First-principles data

With r2SCAN+rVV10, we obtain for Lu3PdNi2 (space group P4/mmm) (on the lattice of Sc3PdNi2) a theoretical energy gap of 0.00 eV.
Calculations on CaAg2In2 (space group C2/m) with r2SCAN yield a color coordinate L* of 83, a CIELAB a* of -1, a yellowness (b*) of 3 and a CIELAB chroma C* of 4.
With r2SCAN, we obtain for AgInTiS3 (space group Cmcm) an average volume per atom of 21.6 A^3/atom.
With r2SCAN with HSE06's shift, we obtain for amorphous Ge35Sb21Se44 (at.%) (remark: a learned potential made the glass) an index of refraction at 1550 nm of 3.950.
Calculations on Re2SSeTe2 (space group P-1) with r2SCAN+D3(BJ) yield a lattice parameter a of 6.775 angstrom, a unit cell dimension b of 6.812 angstrom, a unit-cell parameter c of 6.990 angstrom, a density of 9.044 g/cm^3, a mean nearest-neighbor separation of 2.479 angstrom and a mean interlayer d-spacing of 6.519 angstrom.
With r2SCAN+rVV10, we obtain for AgHg2O2(NO3) (space group Pnma) a theoretical minimum vertical gap between the valence and conduction bands of 0.89 eV and a theoretical band gap in the presence of spin-orbit coupling of 0.86 eV.
With r2SCAN, we obtain for Np3AmO8 (space group R-3m) an average volume per atom of 13.2 A^3/atom.
With r2SCAN+U, we obtain for a NiGeO3(001) slab (space group Pmma) (outermost layer O, subsurface Ge and 2 O, from the bulk band edges) an E_vac − E_CBM of 5.79 eV.
Calculations on Ba2Pd6InGa (space group R-3) with r2SCAN yield a formation energy from the elements of -0.62 eV per atom.
Calculations on C on As's site in GeSi2As3 (space group C2/m) (site 4i at 0.33 0 0.33, in the growth that favours it most) with r2SCAN+rVV10 with HSE06 band edges yield a formation energy (EF = Eg/2) of 2.00 eV.
With r2SCAN, we obtain for HfZr2Fe4As4 (space group Pm) a Hf 5d PDOS per atom integrated over occupied states of 3.3, a band center ε_5d − EF of occupied Hf states of -3.17 eV, a Zr 4d PDOS per atom integrated over occupied states of 3.2, a band center ε_4d − EF of occupied Zr states of -2.78 eV, a Fe 3d PDOS per atom integrated over occupied states of 6.7 and a band center ε_3d − EF of occupied Fe states of -2.78 eV.
Experimentally, CeO2 (Fm-3m) has a thermal conductivity of 12.1 W/(m K) (cubic) and a thermal conductivity of 11.5 W/(m K) (ceramic, 311 K, bulk density 6.20 g/cm3, not fully dense). Calculations on ceria (CeO2) (space group Fm-3m) with r2SCAN+U yield a lattice thermal conductivity along the a axis at 300 K from the Boltzmann transport equation with r2SCAN+U of 13.94 W/(m·K), a r2SCAN+U phonon thermal conductivity in the b direction at 300 K from the Boltzmann transport equation of 13.94 W/(m·K), a κL along c at 300 K (r2SCAN+U, phonon BTE) of 13.94 W/(m·K), a largest eigenvalue of κ_lat (r2SCAN+U, phonon BTE, T = 300 K) of 13.94 W/(m·K), a thermal-conductivity-weighted median phonon mean free path Λ50 at 300 K (Boltzmann transport, r2SCAN with Hubbard U) of 9.2 nm and a κl,avg (300 K, isotopically pure, BTE, r²SCAN+U) of 13.96 W/(m·K).